Calculated properties

chalcopyrite GaCuTe$_2$ by PBE+D3(BJ) → unit cell volume (Z = 4) 433.8 Å³
MgCrC$_2$O$_6$ (space group P$\bar{1}$) by HSE06+D3 → unit cell volume (Z = 1) 96.00 Å³
Hf₂SSeTe₂ (space group P3m1, No. 156) by r2SCAN+D3(BJ) → unit cell volume 325.7 Å³, number of formula units Z 2, volume per atom 27.14 Å³
Cs2MgTe2 (space group Ibam) by r2SCAN+rVV10 → unit cell volume 884.2 Å³, number of atoms in the cell 20
MoK$_2$F$_6$ (space group I4/mmm) by r2SCAN meta-GGA → unit cell volume (Z = 2) 292.1 Å³
Mo$_2$Ti$_2$CN (space group I$\bar{4}$m2) by DFT (PBE) → unit cell volume 153.5 Å³, number of atoms in the cell 12, volume per atom 12.79 Å³
NiAs-type PtSn (space group P63/mmc) by PET-OMAD-S (machine-learned potential) → unit cell volume 80.00 Å³, number of atoms in the cell 4
BiK$_4$SbO$_5$ (space group Amm2) by DFT (PBE) → unit cell volume (22 atoms) 505.4 Å³, volume per atom 22.97 Å³
CoPt2Cu (space group P4/mmm) by BEEF-vdW → unit cell volume 55.73 Å³, number of formula units Z 1, volume per atom 13.93 Å³
cubic antiperovskite Ca$_3$GeO (space group Pm$\bar{3}$m) by r2SCAN meta-GGA → unit cell volume 104.1 Å³, number of formula units Z 1, volume per atom 20.82 Å³
Hf2ZrN (space group C2) by PET-OMat-S (machine-learned potential) → unit cell volume (Z = 4) 283.6 Å³, volume per atom 17.72 Å³
CsCl-type HgCa (space group Pm$\bar{3}$m) by DFT (PBEsol) → unit cell volume 51.54 Å³, number of atoms in the cell 2
Hg$_6$S$_5$Se (space group Pmm2) by HSE06 hybrid DFT → unit cell volume 319.4 Å³, number of formula units Z 1
InVTi (space group I4mm) by r2SCAN meta-GGA → unit cell volume 105.4 Å³, number of formula units Z 2
AlInBP$_3$ (space group Cm) by PET-MAD-S 1.6 (machine-learned potential) → unit cell volume (12 atoms) 223.7 Å³
AuSr$_2$P (space group Cmcm) by DFT (PBEsol) → unit cell volume 480.9 Å³, number of atoms in the cell 16, volume per atom 30.05 Å³